First-principles data

| crystal | symmetry | theory | remark | result |
|---|---|---|---|---|
| TaFe<sub>4</sub>Pd | F-43m, cubic | GGA-PBEsol | - | total magnetic moment per formula unit 6.35 μB |
| MgBe<sub>2</sub>N<sub>2</sub> | P-3m1, trigonal | r2SCAN+rVV10 | - | magnetic moment 0.00 μB per formula unit |
| ThPt4Ge12 | Im-3 | GGA-PBE | - | net magnetic moment per formula unit 0.00 μB |
| BaCaPd | P4/nmm, tetragonal | r²SCAN | - | magnetic moment 0.00 μB/formula unit |
| B2 TmCd | - | r²SCAN | 4f moments left out | magnetic moment per formula unit 0.00 μB |
| La<sub>4</sub>Ni<sub>2</sub>HfTiO<sub>12</sub> | P-1, triclinic | r2SCAN+U | - | magnetic moment 0.00 μB per formula unit |
| Cu<sub>3</sub>Nb<sub>2</sub>O<sub>8</sub> | P-1, triclinic | GGA-PBEsol | not the ground state | magnetic moment 2.67 μB per formula unit |
| WVTe4 | R3m | rVV10 | another spin order may be lower | total spin moment per formula unit 0.95 μB |
| ScNiH4 | P4/mmm | r²SCAN | - | total spin moment per formula unit 0.00 μB |
| NaTaWN<sub>4</sub> | P4/nmm, tetragonal | r²SCAN | - | net magnetic moment 0.00 μB/formula unit |
| Gd<sub>2</sub>CoGe<sub>2</sub> | C2/m, monoclinic | PBE+U | other calculations of this phase find no net moment | magnetic moment 14.36 μB/formula unit |
| Tl<sub>6</sub>Fe<sub>3</sub>Br<sub>14</sub> | P1, triclinic | r2SCAN+U+rVV10 | - | total spin moment 4.00 μB/formula unit |